Computed values

We ran an estimate of Ce³⁺'s light (r2SCAN+U ΔSCF and a learned potential's force constants) on Sr$_{2}$(PO$_{4}$)I [P2$_{1}$/c] and found that its estimated ΔE$_{Stokes}$(Ce³⁺) is 0.15 eV and its estimated bandwidth of each component of the Ce³⁺ emission doublet at room temperature is 155 meV.
We ran an estimate of Ce³⁺'s light (r2SCAN+U ΔSCF and a learned potential's force constants) on BaSr$_{2}$Ca$_{2}$Si$_{2}$N$_{6}$ [C2/c] and found that its estimated ΔE$_{Stokes}$(Ce³⁺) is 0.69 eV and its estimated bandwidth of each component of the Ce³⁺ emission doublet at room temperature is 339 meV.
When Gd$_{3}$Al$_{5}$O$_{12}$ [Ia$\bar{3}$d] is calculated with an estimate of Ce³⁺'s light (r2SCAN+U ΔSCF and a learned potential's force constants), the estimated ΔE$_{Stokes}$(Ce³⁺) is 0.33 eV and the estimated bandwidth of each component of the Ce³⁺ emission doublet at room temperature is 254 meV.